Computed values

1. Co2 Mn3 O8 (Pmn2_1): r²SCAN+U volume of the unit cell (26 atoms) 263.4 Å³